DFT results

Compound; Symmetry; System; Functional; Remark; Result
FrRb2TaO4; I-42m; -; HSE06; -; lowest optical phonon at the zone centre (negative if imaginary) -33.57 cm⁻¹
β-HgS; F-43m; +1.2% shear strain between [110] and [001]; r2SCAN; -; lowest optical phonon at the zone centre (negative if imaginary) 156.0 cm⁻¹
orthorhombic As3 B3 In2 Sb2; Imm2; at 16 GPa; PBEsol; doubtful: the k-mesh, or the interpolation on it, may be too coarse; lowest optical phonon at the zone centre (negative if imaginary) -67.69 cm⁻¹
trigonal Ge1 S3 Sn1 Te1; P3m1; -1.5% biaxial strain in the (0001) plane, other dimensions held; rVV10; -; lowest optical phonon at the zone centre (negative if imaginary) 25.66 cm⁻¹
Hf2SnSSe5; Cm; +2% uniaxial strain along [010]; PET-OMat-S+D3(BJ) (machine-learned potential); -; lowest optical phonon at the zone centre (negative if imaginary) 42.51 cm⁻¹
monoclinic Ag2 Ge1 S3 Te1 Zn1; Cm; -; PBEsol; -; lowest optical phonon at the zone centre (negative if imaginary) 42.93 cm⁻¹
orthorhombic Cd1 O6 Pt1 Sn2; Cmmm; at 6 GPa; PET-OMat-S (machine-learned potential); -; lowest optical phonon at the zone centre (negative if imaginary) 72.43 cm⁻¹
Sc3Pt2Zn; P4/mmm; -; MACE-MPA-0 (machine-learned potential); -; lowest optical phonon at the zone centre (negative if imaginary) 63.96 cm⁻¹
cubic Ag2 Ca1 In1; Fm-3m; -; LDA; -; lowest optical phonon at the zone centre (negative if imaginary) 74.23 cm⁻¹
cubic O2 Po1; Fm-3m; -; HSE06; -; lowest optical phonon at the zone centre (negative if imaginary) 23.24 cm⁻¹
L12 TiRh3; -; +3% uniaxial strain along [111]; PET-MAD-S 1.6 (machine-learned potential); -; lowest optical phonon at the zone centre (negative if imaginary) 148.5 cm⁻¹
tetragonal Ag1 Al3 Ru4 Ti2; P4mm; -; PBEsol; -; "lowest optical phonon at the zone centre (negative if imaginary) 68.49 cm⁻¹; resistivity from phonons at 300 K (in the basal plane) 16.27 μΩ cm; resistivity from phonons at 300 K (along c) 62.55 μΩ cm; electron-phonon coupling constant λ 0.289; electrons' mean free path at 300 K 9.418 nm"
hexagonal In1 P1 Ti2; P63/mmc; -; MACE-MPA-0 (machine-learned potential); -; lowest optical phonon at the zone centre (negative if imaginary) 65.12 cm⁻¹
rhombohedral Cr1 F6 Zn1; R-3; +2.4% uniaxial strain along [0001], other dimensions held; HSE06; -; lowest optical phonon at the zone centre (negative if imaginary) 84.44 cm⁻¹
trigonal Co2 P2 Zr1; P-3m1; at 3 GPa; PBEsol; -; lowest optical phonon at the zone centre (negative if imaginary) 178.3 cm⁻¹
In8P3As4Sb; Pm; -; PBEsol; -; lowest optical phonon at the zone centre (negative if imaginary) 31.23 cm⁻¹
tetragonal Ga2 La1 Ni1 Rh1; I-4m2; -; HSE06; -; lowest optical phonon at the zone centre (negative if imaginary) 108.8 cm⁻¹
CuBC4N4; P-43m; -; r²SCAN+D4; -; "lowest optical phonon at the zone centre (negative if imaginary) 78.66 cm⁻¹; mean electronic relative permittivity 3.139; long-wavelength refractive index (mean over directions) 1.772; birefringence (extraordinary less ordinary index) 0.000"
HfZrGe2O8; Cmmm; -; PBEsol; -; "lowest optical phonon at the zone centre (negative if imaginary) 65.11 cm⁻¹; mean electronic relative permittivity 4.866; long-wavelength refractive index (mean over directions) 2.206"
hexagonal C1 Mg1 Ti2; P63/mmc; -; PBEsol; -; "lowest optical phonon at the zone centre (negative if imaginary) 27.46 cm⁻¹; resistivity from phonons at 300 K (in the basal plane) 20.20 μΩ cm; resistivity from phonons at 300 K (along c) 56.66 μΩ cm; electron-phonon coupling constant λ 0.254; electrons' mean free path at 300 K 6.642 nm"
cubic C12 Hf1; Fm-3m; -; PET-OMAD-S (machine-learned potential); -; lowest optical phonon at the zone centre (negative if imaginary) -864.2 cm⁻¹
tetragonal Al1 Au1 La1 Si2; I4mm; -; PET-OMat-S (machine-learned potential); -; lowest optical phonon at the zone centre (negative if imaginary) 77.05 cm⁻¹
β-CoAl; -; +1.5% shear strain between [001] and [110]; HSEsol; -; lowest optical phonon at the zone centre (negative if imaginary) 339.0 cm⁻¹
monoclinic Ba2 O7 P2; C2/m; -; MACE-MPA-0 (machine-learned potential); -; lowest optical phonon at the zone centre (negative if imaginary) -44.06 cm⁻¹